## Li4Ni3Zn3 (R3m)
PBEsol, quasi-harmonic to first order, at constant pressure results
molar heat capacity Cp at room temperature using the PBEsol functional: 228 J/(mol K)

## NiSi₂P₃ (Imm2)
PBEsol, quasi-harmonic to first order, at constant pressure, with the electrons' part, if any results
molar heat capacity Cp at room temperature using the PBEsol functional: 124.2 J/(mol K)

## Yb₂Tl (Pnma)
PBEsol, quasi-harmonic to first order, at constant pressure, with the electrons' part, if any results
molar heat capacity Cp at room temperature using the PBEsol functional: 79.8 J/(mol K)

## PrBr (P6₃/mmc)
PBEsol, quasi-harmonic to first order, at constant pressure results
molar heat capacity Cp at room temperature using the PBEsol functional: 52.2 J/(mol K)